Pb2SbNbTe6 (P-3m1)
functional: PBEsol
cell volume: 333.3 Å³
number of atoms in the cell: 10
volume per atom: 33.33 Å³

Sr2Mg5Ga3 (Amm2, no. 38)
functional: BEEF-vdW
volume of the conventional unit cell: 522.2 Å³
number of atoms in the cell: 20

MoRu (P-3m1, no. 164)
functional: r²SCAN
conventional cell volume (8 atoms): 117.5 Å³

W5Mo4 (I4/mmm, no. 139)
functional: r²SCAN
unit-cell volume (18 atoms): 285.3 Å³

Ti5Mo3 (P4/mmm, no. 123)
functional: r2SCAN+SOC
cell volume V (8 atoms): 130.2 Å³

Pt2NiCuAl2 (R3m, no. 160)
functional: HSE06
cell volume (hexagonal axes): 291.4 Å³
number of atoms in the cell: 18
volume per atom: 16.19 Å³

B2 ScCu
functional: PBE
unit-cell volume: 34.68 Å³
number of formula units Z: 1

Ba3Lu2MoO9 (P-3m1, no. 164)
functional: r²SCAN
cell volume (15 atoms): 224.2 Å³
volume per atom: 14.95 Å³

AgGaAl2Sb2Te2 (P-4m2, no. 115)
functional: r2SCAN+rVV10
unit cell volume (Z = 1): 236.6 Å³

La(CN2)F (Cmcm)
functional: HSE06
unit cell volume: 265.0 Å³
number of formula units Z: 4

Sc5SbP3Se (Cm, no. 8)
functional: r²SCAN
cell volume: 409.6 Å³
number of formula units Z: 2

hcp zinc
functional: SevenNet-l3i5 (machine-learned potential)
unit cell volume (2 atoms): 30.96 Å³

Zn3ScN3 (P63/mmc, no. 194)
functional: HSE06
volume of the unit cell (14 atoms): 160.3 Å³
volume per atom: 11.45 Å³

TiWCN (R3m)
functional: PBE
volume of the unit cell (hexagonal axes): 122.1 Å³
number of formula units Z: 3

YMgGa (P-62m, no. 189)
functional: PBE
volume of the unit cell: 204.4 Å³
number of formula units Z: 3

Sc2GaIn3N6 (Cm, no. 8)
functional: optB88-vdW
unit-cell volume (24 atoms): 292.4 Å³
volume per atom: 12.18 Å³